[r2SCAN] YNi4ZnSn2 [R-3m]: Y 4d projected DOS at the Fermi level (states/eV per Y atom) = 0.61, Ni 3d projected DOS at the Fermi level (states/eV per Ni atom) = 0.61, Zn 3d projected DOS at the Fermi level (states/eV per Zn atom) = 0.012, Sn 5s projected DOS at the Fermi level (states/eV per Sn atom) = 0.041, Sn 5p projected DOS at the Fermi level (states/eV per Sn atom) = 0.40
[r2SCAN] La2MnZn3Ge4 [P-4m2]: La 5d projected DOS at the Fermi level (states/eV per La atom) = 0.72, La 4f projected DOS at the Fermi level (states/eV per La atom) = 0.12, Mn 3d projected DOS at the Fermi level (states/eV per Mn atom) = 0.76, Zn 3d projected DOS at the Fermi level (states/eV per Zn atom) = 0.010, Ge 4s projected DOS at the Fermi level (states/eV per Ge atom) = 0.032, Ge 4p projected DOS at the Fermi level (states/eV per Ge atom) = 0.15